First-principles data

At the MACE-MPA-0 (machine-learned potential) level, a Ti dopant on a Fe site in Be12 Fe1 (space group I4/mmm) (1 out of 4) shows a substitution energy of -0.9 eV.

According to r2SCAN, Hf3 Pt4 Sc1 (space group Pm) has a permittivity at 633 nm (ε1) of 6.6 and a permittivity at 633 nm (ε2) of 16.

At the r2SCAN+rVV10 shifted to the HSE06 gap level, C8H12O4 (space group P-1) shows a refractive index at long wavelengths of 1.58, an electronic permittivity of 2.50, a refractive index at 589 nm of 1.59, a birefringence at long wavelengths of 0.096, a birefringence at 589 nm of 0.101 and a Abbe number of 71.

At the r2SCAN+rVV10 level, C18H13ClN2O2 (space group P-1) shows a nearest neighbours (H–Cl) of 2.04 Å.

At the HSE06 level, the complex formed by substitutional Be and substitutional As in cubic diamond (C) shows a transition level above valence band (+1/0) of 1.62 eV, a transition level below conduction band (+1/0) of 3.69 eV, a transition level above valence band (0/-1) of 2.10 eV and a transition level below conduction band (0/-1) of 3.21 eV.

According to PBEsol, Li8WSe3O16 (space group P2) has an energy of formation of -1.6 eV per atom.

At the HSE06 level, V3Al (space group P4/mmm) shows a volume of 14 Å³ per atom.

According to r2SCAN+U, Cr1 O6 Sr3 Y1 (space group R-3c) has a bulk modulus of 116 GPa.

At the r2SCAN+rVV10 shifted to the HSE06 gap level, Cl2 Pb3 S2 (space group C2/m) shows a calculated onset above band gap of 0.46 eV, an onset of direct absorption at 10 per μm of 3.33 eV, a direct absorption at 589 nm of 0.00 per μm and an efficiency of an ideal solar cell 0.5 μm thick by direct absorption of 7.9 %.

According to PBEsol, Al1 Br6 Cs2 Na1 (space group Fm-3m) has a static permittivity of 8.

According to HSE06+BSE, F6 Ga1 La1 (space group R-3) (remark: doubtful) has a binding energy of the lowest direct exciton of 2.997 eV, an energy of the lowest bright exciton of 6.329 eV and a refractive index at 589 nm with excitons of 1.466.

At the r2SCAN level, Mg3 O6 Te1 (space group R3) shows a field gradient Vzz (Te) of -0.36 ×10²¹ V/m² and a field gradient's asymmetry (Te) of 0.00.

According to r2SCAN+U, Co1 Ge1 O4 Zn1 (space group P4_122) has a rms displacement along one axis at 0 K (Zn) of 0.040 Å, a rms displacement along one axis at 0 K (Co) of 0.039 Å, a rms displacement along one axis at 0 K (Ge) of 0.033 Å and a rms displacement along one axis at 0 K (O) of 0.051 Å.

According to HSE06+D3, Cu1 Mg1 Na1 S4 Sn1 (space group I-4) has a calculated band gap of 2.2 eV.

According to r2SCAN, LiSrAlF6 (LiSAF) has an electron density of states mass of 0.59 m_e, an effective density of conduction states at 300 K of 1.1e+19 per cm³, a distance to the next conduction band of 1.06 eV, a hole mass of 22 m_e, a hole density of states mass of 32 m_e and an effective density of valence states at 300 K of 4.6e+21 per cm³.

According to r2SCAN, P in dilute solid solution in τ7-Fe2Al3Si3 (remark: it replaces Si; with a chemical potential of 0.0 eV for the replaced atom) has a heat of solution from its element of -0.15 eV.